## hexagonal Mg₃BiN in P6₃/mmc, temperature: 600, bands: hse06, carriers: holes, doping: 19
AMSET without the carriers' screening of phonons (r2SCAN's bands fitted to HSE06's, with spin-orbit coupling) results
mobility of holes at 600 K by AMSET: 53 cm²/(V s)
mobility of holes at 600 K by AMSET along the second-best axis: 43 cm²/(V s)
share of polar phonons in the pure crystal's scattering of holes at 600 K: 99 %
rate at which polar phonons scatter holes in the pure crystal at 600 K: 84.8 per ps
mobility with 10¹⁹ holes per cm³ at 600 K by AMSET: 42 cm²/(V s)
conductivity with 10¹⁹ holes per cm³ at 600 K by AMSET: 68 S/cm

## wurtzite LaN in P63mc
AMSET without the carriers' screening of phonons (r2SCAN's bands fitted to HSE06's, with spin-orbit coupling) results
mobility of holes at 600 K by AMSET: 5 cm²/(V s)
peak power factor with holes at 600 K by AMSET: 8.0 μW/(cm K²)
Seebeck coefficient with 10¹⁹ holes per cm³ at 600 K by AMSET: 468 μV/K
peak figure of merit with holes at 600 K for an assumed lattice: 0.36
mobility of holes at 600 K by AMSET along the second-best axis: 5 cm²/(V s)
rate at which polar phonons scatter holes in the pure crystal at 600 K: 213.3 per ps